Task: estimate the r²SCAN, from the Fermi surface result for intermetallic YScCu2 (Fm-3m).
Answer: average plasma frequency 4.93 eV

Q: What does hybrid DFT (HSE06) give for intermetallic WNi6Zn (P4/mmm)?
A: The lowest zone-centre optic mode frequency (negative when imaginary) is 129.1 cm-1.

Q: What does DFT (r2SCAN) give for MgGa14Sn (Amm2)?
A: The plasma frequency ωp is 5.50 eV, the vF,rms is 8.06 ×10⁵ m/s, the product of resistivity and mean free path is 14.0 ×10⁻¹⁶ Ω m², the lowest free-carrier plasma energy is 4.87 eV, the maximum plasma frequency is 6.13 eV and the ρλ product along the best axis is 11.8 ×10⁻¹⁶ Ω m².

Q: What does rVV10 give for intermetallic HfV6Mn2 (C2/m)?
A: The density of states N(E) averaged over approximately EF ± 0.2 eV is 1.058 states/eV per atom.

Q: What does r²SCAN with HSE06 band edges give for v_Ru in intermetallic Ta2RuPtSn2 (I-42d) (in the growth limit that most favours this defect) (remark: further charges may be stable)?
A: The formation energy in the +2 charge state with the Fermi level at the valence band maximum is 1.38 eV, the formation energy in the +1 charge state with the Fermi level at the valence band maximum is 2.52 eV and the formation energy in the 0 charge state with the Fermi level at the valence band maximum is 3.77 eV.

Q: What does DFT (r2SCAN) give for intermetallic LaAu2AlSn (P4/nmm)?
A: The total DOS at the Fermi energy calculated with SOC is 0.36 per eV per atom.

Q: What does Meep, on r²SCAN give for intermetallic CsAu4Bi4 (P4_2/nmc)?
A: The polarization extinction ratio (PER) of the wire grid at 248 nm is 18.1 dB and the wire-grid transmittance T at λ = 248 nm is 43 %.

Task: estimate the DFT (r2SCAN) result for GdNbO4 (C2/c).
Answer: formation energy per atom -3.41 eV/atom

Task: estimate the hybrid DFT (HSE06) result for CaMg2AsP (P3m1).
Answer: calculated lowest direct bandgap 2.80 eV and calculated band gap including spin-orbit coupling 1.97 eV

Task: estimate the r²SCAN+U result for AlCrSbO6 (P4_2nm).
Answer: absolute value of the nuclear quadrupole coupling constant of chromium 35.9 MHz, highest-frequency Cr NQR line 18.2 MHz, EFG tensor eigenvalue Vzz for Sb 4.27 ×10²¹ V/m², Sb-site field-gradient asymmetry parameter 0.41, absolute value of the nuclear quadrupole coupling constant of antimony 56.1 MHz and highest-frequency Sb NQR line 16.3 MHz

Task: estimate the DFT (r2SCAN) result for intermetallic MnFe14Ga (Cmmm).
Answer: G-modulus 53 GPa

Q: What does DFT (PBEsol) give for Na2ZnGe2S6 (Cc)?
A: The formation energy per atom is -0.72 eV/atom.

Q: What does HISS give for intermetallic NiCu5Al4 (P3m1)?
A: The density of states N(E) averaged over approximately EF ± 0.2 eV is 0.232 states/eV per atom, the spin polarisation of the electronic states near the Fermi level is -2.40 % and the largest on-site spin moment is 1.278 μ_B.

Q: What does DFT (r2SCAN) give for CdZn2O3 (cadmium zinc oxide) (Cmc2_1) (temperature: 300, grain: 20)?
A: The phonon thermal conductivity κph in the direction where it is highest, from the Boltzmann equation with r2SCAN at room temperature is 13.56 W/(m·K), the mean κ_lat at room temperature with no phonon–isotope scattering (r2SCAN phonon BTE) is 12.06 W/(m·K), the four-phonon (4ph) share of scattering among the phonons responsible for heat transport at room temperature from the Peierls–Boltzmann equation in r2SCAN is 11.0 %, the κ-weighted median phonon MFP (r2SCAN, BTE, 300 K) is 65.5 nm, the aa component of the lattice thermal conductivity tensor at room temperature (BTE with r2SCAN force constants) is 10.29 W/(m·K) and the b-axis κl at room temperature obtained by solving the BTE with the r²SCAN functional is 10.83 W/(m·K).

Task: estimate the r²SCAN+rVV10 result for La5GaTe4 (I4/m).
Answer: average interband ε₂ between 800 and 2500 nm 12

Task: estimate the DFT (r2SCAN) result for Nd2ThPN5 (I4/mcm).
Answer: conduction-band density-of-states effective mass 1.0 m_0, effective density of states in the conduction band at room temperature 2.6e+19 cm⁻³, energy offset of the second conduction band from the first 0.52 eV, effective hole mass 0.76 m_0, DOS effective mass m*_DOS (holes) 2.3 m_0 and VB effective density of states at room temperature 8.7e+19 cm⁻³

Task: estimate the MACE-MPA-0 (machine-learned potential) result for TiMoN2 (titanium molybdenum nitride) (P4/mmm).
Answer: lowest zone-centre optic mode frequency (negative when imaginary) -162.5 cm-1

Task: estimate the r²SCAN+U result for Sr4V4O11 (strontium vanadium oxide) (Pm).
Answer: formation energy relative to the convex hull 31 meV/atom and density 5.13 g/cm3

Q: What does DFT (r2SCAN) give for Ca2PdSnO6 (calcium palladium tin oxide) (P2_1/c)?
A: The hole eff. mass (6° from ab-plane normal) is 3.0 m_0 and the hole mass mh (⊥ to that direction) is 2.1 m_0.

Q: What does DFT (LDA) give for intermetallic BaPt3Cu2 (P6/mmm)?
A: The C33 is 266.5 GPa, the C44 is 66.90 GPa, the Hill-averaged Poisson ratio is 0.310, the longitudinal sound velocity vl (polycrystalline) is 4.303 km/s, the transverse elastic wave velocity in the polycrystal is 2.256 km/s and the elastic Debye temperature θD is 291.4 K.

Q: What does r²SCAN+rVV10 give for the (10-1) C14H18O12S2Zn surface (P-1) (O (out of CH2O2S) termination above H2O (out of H4O), 2 H (out of H4O), CH2OS (out of CH2O2S) and C)?
A: The surface energy is 0.27 J/m².

Task: estimate the HSE06+SOC result for beta′-Mg9Si5.
Answer: ratio of a-axis electrical conductivity to relaxation time at room temperature without doping 0.047 ×10¹⁸ per Ω m s, ratio of a-axis electrical conductivity to relaxation time at 600 K without doping 0.71 ×10¹⁸ per Ω m s, ratio of a-axis electrical conductivity to relaxation time at 900 K without doping 2.4 ×10¹⁸ per Ω m s, intrinsic σ/τ along c at room temperature 0.12 ×10¹⁸ per Ω m s, intrinsic σ/τ along c at 600 K 2.0 ×10¹⁸ per Ω m s and intrinsic σ/τ along c at 900 K 6.8 ×10¹⁸ per Ω m s

Q: What does r²SCAN+SOC give for intermetallic MgZr2Fe (P4/mmm)?
A: The magnetic anisotropy constant K is 0.19 MJ/m³.

Task: estimate the DFT (r2SCAN) result for intermetallic Sc11Ir4Ga9 (Cmmm).
Answer: electronic density of states at the Fermi level N(EF) 0.45 per eV per atom